Simulation summary

LaY4N5 (R-3m, No. 166) | r2SCAN | conventional cell volume (hexagonal axes): 462.3 Å³ | number of atoms in the cell: 30 | volume per atom: 15.41 Å³
CdBiO2Br (P21/m, No. 11) | PBE+D3(BJ) | conventional cell volume: 202.2 Å³ | number of atoms in the cell: 10
YCl3 (C2/m) | r2SCAN+D4 | conventional cell volume: 492.5 Å³ | number of atoms in the cell: 16
BaPt (P63/mmc, No. 194) | r2SCAN | conventional cell volume: 122.0 Å³ | number of formula units Z: 2
Na2ZnSiS4 (I-4, No. 82) | mBEEF | conventional cell volume (16 atoms): 357.9 Å³ | volume per atom: 22.37 Å³
K2Cu2USe4 (C2/m, No. 12) | r2SCAN+rVV10 | conventional cell volume (Z = 2): 441.5 Å³ | volume per atom: 24.53 Å³
KBaCu3O6 (Immm, No. 71) | r2SCAN+U | conventional cell volume (Z = 4): 719.0 Å³
BiTaTe4 (P-6m2, No. 187) | rev-vdW-DF2 | conventional cell volume: 188.4 Å³ | number of formula units Z: 1
Ca2NiO4 (I4/mmm, No. 139) | r2SCAN | conventional cell volume: 157.8 Å³ | number of formula units Z: 2 | volume per atom: 11.27 Å³
Ac2Hf2O7 (Fd-3m, No. 227) | HSE06 | conventional cell volume: 1314 Å³ | number of atoms in the cell: 88 | volume per atom: 14.93 Å³
Sc3AlN4 (Cmmm, No. 65) | PBE | conventional cell volume: 173.6 Å³ | number of formula units Z: 2 | volume per atom: 10.85 Å³
TlGaTe2 (P-6m2, No. 187) | PBE+D3(BJ) | conventional cell volume (Z = 2): 264.5 Å³ | volume per atom: 33.06 Å³